First-principles data

DFT (r2SCAN) run on chalcopyrite lithium indium diselenide finished: D_calc = 4.41 g/cm3, E_compound − E_competing phases = -83 meV atom⁻¹, atomization energy per atom = 3.31 eV/atom [lab value: LiInSe2 (orthorhombic, Pna21): density = 4.47 g/cm³]
SevenNet-0 (machine-learned potential) run on blue gold (AuIn2), +1% uniaxial strain along [001], other dimensions held finished: strain-induced change in total energy = 0.447 meV atom⁻¹, uniaxial stress σ (positive in tension) = 0.566 GPa
DFT (r2SCAN) run on PbF3 (P1) finished: net magnetization = 0.00 μB/atom
DFT (r2SCAN) run on MoGe (P-6m2, #187) finished: density of states within about 0.2 eV of the Fermi energy = 0.361 states/eV per atom, average band velocity magnitude at E_F = 4.359 10⁵ m/s